Calculated properties

compound & space group & functional & result \\
\hline
BaY$_{2}$NiO$_{5}$ & Immm & r2SCAN+U & electron density-of-states effective mass 0.79 m_e; N$_{c}$ at room temperature 1.8e+19 per cm³; E(next same-spin CB) − E(lowest CB) 0.72 eV; hole effective mass m$_{p}$* 1.6 m_e; density-of-states mass m$_{d}$* for holes 2.5 m_e; effective valence band density of states (300 K) 1e+20 per cm³ \\
CsSr(N3)3 & C2/c & r²SCAN & electron density-of-states effective mass 2.0 m_e; N$_{c}$ at room temperature 6.9e+19 per cm³; energy separation to the next conduction band 0.28 eV; hole effective mass m$_{p}$* 5.4 m_e; density-of-states mass m$_{d}$* for holes 5.0 m_e; effective valence band density of states (300 K) 2.8e+20 per cm³ \\
Ca$_{2}$AlTiSi$_{2}$O$_{9}$F & P1 & r²SCAN & electron density-of-states effective mass 10 m_e; N$_{c}$ at room temperature 7.9e+20 per cm³; energy separation to the next conduction band 0.36 eV; hole effective mass m$_{p}$* 5.2 m_e; density-of-states mass m$_{d}$* for holes 9.0 m_e; effective valence band density of states (300 K) 6.7e+20 per cm³ \\
Fr2PbF8 & C2/m & r²SCAN & electron density-of-states effective mass 32 m_e; N$_{c}$ at room temperature 4.6e+21 per cm³; energy separation to the next conduction band 1.50 eV; hole effective mass m$_{p}$* 10 m_e; density-of-states mass m$_{d}$* for holes 12 m_e; effective valence band density of states (300 K) 9.9e+20 per cm³ \\
Na$_{2}$Ba$_{4}$Mo$_{2}$O$_{11}$ & Amm2 & r²SCAN & electron density-of-states effective mass 2.7 m_e; N$_{c}$ at room temperature 1.1e+20 per cm³; energy separation to the next conduction band 0.01 eV; hole effective mass m$_{p}$* 5.2 m_e; density-of-states mass m$_{d}$* for holes 6.4 m_e; effective valence band density of states (300 K) 4.1e+20 per cm³ \\
C$_{20}$H$_{14}$SSe & P-1 & r2SCAN+rVV10 & electron density-of-states effective mass 11 m_e; N$_{c}$ at room temperature 9.2e+20 per cm³; energy separation to the next conduction band 0.05 eV; hole effective mass m$_{p}$* 7.9 m_e; density-of-states mass m$_{d}$* for holes 12 m_e; effective valence band density of states (300 K) 1.1e+21 per cm³ \\
NiCrF$_{6}$ & R-3 & r2SCAN+U & electron density-of-states effective mass 11 m_e; N$_{c}$ at room temperature 8.9e+20 per cm³; E(next same-spin CB) − E(lowest CB) 2.48 eV; exchange splitting between the conduction band minima of the two spin channels 1.62 eV; hole effective mass m$_{p}$* 15 m_e; density-of-states mass m$_{d}$* for holes 21 m_e \\
CsTl$_{2}$NbBr$_{8}$ & P2/m & r2SCAN+rVV10 & electron density-of-states effective mass 3.9 m_e; N$_{c}$ at room temperature 1.9e+20 per cm³; energy separation to the next conduction band 0.03 eV; hole effective mass m$_{p}$* 0.90 m_e; density-of-states mass m$_{d}$* for holes 1.7 m_e; effective valence band density of states (300 K) 5.6e+19 per cm³ \\
BaFePuO$_{6}$ & P-31c & r2SCAN+U & electron density-of-states effective mass 18 m_e; N$_{c}$ at room temperature 1.9e+21 per cm³; E(next same-spin CB) − E(lowest CB) 0.00 eV; exchange splitting between the conduction band minima of the two spin channels 0.15 eV; hole effective mass m$_{p}$* 3.8 m_e; density-of-states mass m$_{d}$* for holes 4.3 m_e \\
SrGeO$_{4}$H$_{2}$ & I-42d & r²SCAN & electron density-of-states effective mass 0.43 m_e; N$_{c}$ at room temperature 7.1e+18 per cm³; energy separation to the next conduction band 2.37 eV; hole effective mass m$_{p}$* 6.1 m_e; density-of-states mass m$_{d}$* for holes 12 m_e; effective valence band density of states (300 K) 1.1e+21 per cm³ \\
monoclinic C17H15CdNO6 & C2/c & r2SCAN+rVV10 & electron density-of-states effective mass 17 m_e; N$_{c}$ at room temperature 1.8e+21 per cm³; energy separation to the next conduction band 0.00 eV; hole effective mass m$_{p}$* 22 m_e; density-of-states mass m$_{d}$* for holes 16 m_e; effective valence band density of states (300 K) 1.6e+21 per cm³ \\
BaCuF$_{4}$ & Cmc2$_{1}$ & r²SCAN & electron density-of-states effective mass 17 m_e; N$_{c}$ at room temperature 1.8e+21 per cm³; E(next same-spin CB) − E(lowest CB) 0.00 eV; hole effective mass m$_{p}$* 3.2 m_e; density-of-states mass m$_{d}$* for holes 9.5 m_e; effective valence band density of states (300 K) 7.3e+20 per cm³ \\
KMgInCl$_{4}$ & P2$_{1}$/m & r2SCAN+rVV10 & electron density-of-states effective mass 1.2 m_e; N$_{c}$ at room temperature 3.4e+19 per cm³; energy separation to the next conduction band 0.00 eV; hole effective mass m$_{p}$* 2.0 m_e; density-of-states mass m$_{d}$* for holes 3.3 m_e; effective valence band density of states (300 K) 1.5e+20 per cm³ \\
NaAg$_{5}$F$_{6}$ & C2/m & r²SCAN & electron density-of-states effective mass 0.49 m_e; N$_{c}$ at room temperature 8.7e+18 per cm³; energy separation to the next conduction band 4.76 eV; hole effective mass m$_{p}$* 2.2 m_e; density-of-states mass m$_{d}$* for holes 6.3 m_e; effective valence band density of states (300 K) 4e+20 per cm³ \\
RbPbPrBr$_{6}$ & P-31c & r2SCAN+rVV10 & electron density-of-states effective mass 18 m_e; N$_{c}$ at room temperature 1.9e+21 per cm³; energy separation to the next conduction band 0.00 eV; hole effective mass m$_{p}$* 9.5 m_e; density-of-states mass m$_{d}$* for holes 14 m_e; effective valence band density of states (300 K) 1.3e+21 per cm³ \\
C$_{7}$H$_{5}$LaO$_{7}$S & P-1 & r2SCAN+rVV10 & electron density-of-states effective mass 9.6 m_e; N$_{c}$ at room temperature 7.5e+20 per cm³; energy separation to the next conduction band 0.00 eV; hole effective mass m$_{p}$* 10 m_e; density-of-states mass m$_{d}$* for holes 6.8 m_e; effective valence band density of states (300 K) 4.4e+20 per cm³ \\
LaMoN$_{3}$ & C2/c & r²SCAN & electron density-of-states effective mass 4.8 m_e; N$_{c}$ at room temperature 2.7e+20 per cm³; energy separation to the next conduction band 0.11 eV; hole effective mass m$_{p}$* 2.6 m_e; density-of-states mass m$_{d}$* for holes 6.3 m_e; effective valence band density of states (300 K) 4e+20 per cm³ \\
BaMoF$_{6}$ & R-3 & r2SCAN+U & electron density-of-states effective mass 9.8 m_e; N$_{c}$ at room temperature 7.7e+20 per cm³; E(next same-spin CB) − E(lowest CB) 3.22 eV; exchange splitting between the conduction band minima of the two spin channels 1.14 eV; hole effective mass m$_{p}$* 16 m_e; density-of-states mass m$_{d}$* for holes 14 m_e \\
Gd$_{3}$AuO$_{6}$ & P-1 & r²SCAN & electron density-of-states effective mass 3.1 m_e; N$_{c}$ at room temperature 1.4e+20 per cm³; E(next same-spin CB) − E(lowest CB) 0.28 eV; hole effective mass m$_{p}$* 2.5 m_e; density-of-states mass m$_{d}$* for holes 3.3 m_e; effective valence band density of states (300 K) 1.5e+20 per cm³ \\
KLiTeCl6 & P312 & r2SCAN+rVV10 & electron density-of-states effective mass 2.7 m_e; N$_{c}$ at room temperature 1.1e+20 per cm³; energy separation to the next conduction band 0.23 eV; hole effective mass m$_{p}$* 13 m_e; density-of-states mass m$_{d}$* for holes 19 m_e; effective valence band density of states (300 K) 2e+21 per cm³ \\
tetragonal Li2NaS4U & I-4m2 & r²SCAN & electron density-of-states effective mass 13 m_e; N$_{c}$ at room temperature 1.2e+21 per cm³; E(next same-spin CB) − E(lowest CB) 0.00 eV; density-of-states mass m$_{d}$* for holes 33 m_e; effective valence band density of states (300 K) 4.7e+21 per cm³; VB1–VB2 splitting in the spin channel of the VBM 0.15 eV \\
Mo$_{2}$P$_{4}$O$_{15}$ & P2$_{1}$/c & r2SCAN+U & electron density-of-states effective mass 19 m_e; N$_{c}$ at room temperature 2.1e+21 per cm³; E(next same-spin CB) − E(lowest CB) 0.00 eV; hole effective mass m$_{p}$* 42 m_e; density-of-states mass m$_{d}$* for holes 19 m_e; effective valence band density of states (300 K) 2e+21 per cm³ \\
Se$_{2}$Cl$_{2}$ & P2$_{1}$/c & r2SCAN+rVV10 & electron density-of-states effective mass 4.2 m_e; N$_{c}$ at room temperature 2.1e+20 per cm³; energy separation to the next conduction band 0.00 eV; hole effective mass m$_{p}$* 3.8 m_e; density-of-states mass m$_{d}$* for holes 5.9 m_e; effective valence band density of states (300 K) 3.6e+20 per cm³ \\
K$_{3}$Bi$_{2}$ScTe$_{6}$ & C2/m & r2SCAN+rVV10 & electron density-of-states effective mass 2.5 m_e; N$_{c}$ at room temperature 1e+20 per cm³; energy separation to the next conduction band 0.11 eV; hole effective mass m$_{p}$* 0.74 m_e; density-of-states mass m$_{d}$* for holes 4.7 m_e; effective valence band density of states (300 K) 2.5e+20 per cm³ \\